1. ilmenite magnesium metastannate, substitutional aluminum impurity at the magnesium site: r2SCAN with HSE06 band edges (remark: further charges may be stable) transition level below conduction band (+1/0) 0.04 eV
2. HfFeGe in P4/nmm: r2SCAN Curie temperature 951 K, mean field temperature 1720 K, Curie Weiss temperature 1720 K, magnon bandwidth 704 meV
3. ruthenium tetracarbonyl in Ibam: LDA calculated widest gap near the Fermi level 2.227 eV, calculated gap between filled and empty levels 2.227 eV
4. K3CrH7 in Fmm2: r2SCAN electrons per atom (filled shells, K 3p) 6.0, band centre from the valence band top (filled shells, K 3p) -13.34 eV, electrons per atom (filled shells, Cr 3d) 5.1, band centre from the valence band top (filled shells, Cr 3d) -0.86 eV, electrons per atom (filled shells, H 1s) 1.3, band centre from the valence band top (filled shells, H 1s) -1.94 eV